According to HSE06, BaIn₂Sb in P4mm, #99 (remark: without LO-TO splitting) has a highest Γ-point phonon frequency of 133 1/cm.
According to r2SCAN, Ag2MgF8 in P21/c has a nearest-neighbour Ag–F distance of 1.90 angstrom and a nearest-neighbour Mg–F distance of 1.97 angstrom.
According to r²SCAN+SOC, hole carriers in Sr₂CuGaO₃S in P4/nmm, #129 (remark: The undoped crystal's own electrons and holes change the coefficient by 10 μV/K or more up to 10¹⁸ per cm³ at 900 K, and the second set's often at heavier doping and lower temperature too. Those values hang on the gap, and on giving electrons and holes the same relaxation time. r2SCAN usually makes a gap too narrow. HSE06 gives these bands a gap of 2.05 eV) has a thermoelectric power at room temperature and a carrier density of 1e+18 cm⁻³ of 606 μV/K, a thermoelectric power at room temperature and a carrier density of 1e+19 cm⁻³ of 408 μV/K, a thermoelectric power at room temperature and a carrier density of 1e+20 cm⁻³ of 212 μV/K and a thermoelectric power at room temperature and a carrier density of 1e+21 cm⁻³ of 42 μV/K.
At the PBEsol level, Zr₄HfAlN₆ in C2/m, #12 (biaxially strained by -0.5% in the (001) plane) shows a cell volume per atom of 12 Å³/atom.
According to r²SCAN+SOC, CoPt₅Cu₄ in P4/mmm, #123 has a spin-only magnetisation of 0.25 T.
At the r²SCAN+rVV10 level, Fd3̄m C(110) on top of Pn3̄m Cu₂O(110) shows a minimum interfacial distance of 1.97 angstrom.
According to r2SCAN, Cu3Mo2O9 in P-1 has a heat capacity per unit mass at constant volume and 298 K of 0.500 kJ/(kg K).
At the r²SCAN+rVV10 level, La7PS5 in Cmcm shows a Bader volume averaged over La sites of 24.3 Å^3, a Bader volume averaged over P sites of 31.8 Å^3 and a Bader volume averaged over S sites of 27.6 Å^3.
According to r2SCAN, Sc6NiRh5 in Immm has an unscreened Drude plasma energy of 4.43 eV, a lowest principal unscreened plasma frequency of 3.73 eV, a lowest plasmon frequency of 11.14 eV, a LSPR quality factor −ε′/ε″ (λ = 633 nm) of 0.57, a solar absorptance at zero transmittance of 41 % and a luminous transmittance of a 10 nm thick film of 48 %.
According to HSE06, Zr on Hf's site in amorphous Hf2Si2O5N2 (mean over sites) (remark: this method missed its lab check in oxides; a learned potential made the glass; only 2 of 6 sites gave a value) has a vertical level position in the gap measured from E_V, charge change +1 to 0 of 1.88 eV and a vertical defect level below E_c, charge state +1 to 0 of 2.34 eV.
According to the study of doping limits (r²SCAN+rVV10, against HSE06's band edges), alpha-SnSe in Pnma has an n-type doping limit below the conduction band minimum of -0.04 eV, a p-type doping limit above the VBM of -0.40 eV and a lower of the two doping limits, each measured into the gap from its band edge of -0.40 eV.
At the r²SCAN+rVV10 with HSE06 band edges level, a Mo(110) coating on KBr(001) shows a Schottky barrier height for electrons of 1.39 eV.